DFT results

At the DFT (r2SCAN) level, a random alloy of Al0.933Ru0.067As (space group F-43m) shows an enthalpy of mixing of 44.5 meV/atom, a mixing enthalpy interaction parameter of 1.430 eV per shared site, a density of 3.90 g cm⁻³ and a volume expansion relative to Vegard's rule of 0.4 %. At the r²SCAN+rVV10 level, a random alloy of Hf0.1Ti0.9S3 (space group P21/m) shows an enthalpy of mixing of 2.3 meV/atom, a mixing enthalpy interaction parameter of 0.101 eV per shared site, a density of 3.47 g cm⁻³ and a volume expansion relative to Vegard's rule of 0.2 %. According to DFT (r2SCAN), a random alloy of Sr2Ru0.733Rh0.267O4 (space group I4/mmm) has an enthalpy of mixing of -17.8 meV/atom, a mixing enthalpy interaction parameter of -0.636 eV per shared site, a net spin magnetization of 0.25 μ_B/atom, a density of 5.88 g cm⁻³ and a volume expansion relative to Vegard's rule of 0.4 %. According to DFT (r2SCAN), a random alloy of Zn0.5Mg0.5GeP2 (space group I-42d) has an enthalpy of mixing of 11.5 meV/atom, a mixing enthalpy interaction parameter of 0.183 eV per shared site, a density of 3.55 g cm⁻³ and a volume expansion relative to Vegard's rule of 0.0 %. According to DFT (r2SCAN), a random alloy of In2Si0.7Ge1.3O7 (space group C2/m) has an enthalpy of mixing of 3.2 meV/atom, a mixing enthalpy interaction parameter of 0.077 eV per shared site, a density of 5.46 g cm⁻³ and a volume expansion relative to Vegard's rule of -0.2 %. According to DFT (r2SCAN), a random alloy of Cu2ZnSn0.25Ge0.75S4 (space group I-4) has an enthalpy of mixing of 2.2 meV/atom, a mixing enthalpy interaction parameter of 0.094 eV per shared site, a density of 4.46 g cm⁻³ and a volume expansion relative to Vegard's rule of 0.0 %. At the DFT (r2SCAN) level, a random alloy of In0.75Rh0.25N (space group P63mc) shows an enthalpy of mixing of 182.5 meV/atom, a mixing enthalpy interaction parameter of 1.947 eV per shared site, a net spin magnetization of 0.01 μ_B/atom, a density of 7.08 g cm⁻³ and a volume expansion relative to Vegard's rule of 0.9 %. According to DFT (r2SCAN), a random alloy of Al0.633Rh0.367P (space group F-43m) has an enthalpy of mixing of 163.1 meV/atom, a mixing enthalpy interaction parameter of 1.405 eV per shared site, a density of 3.67 g cm⁻³ and a volume expansion relative to Vegard's rule of -0.2 %.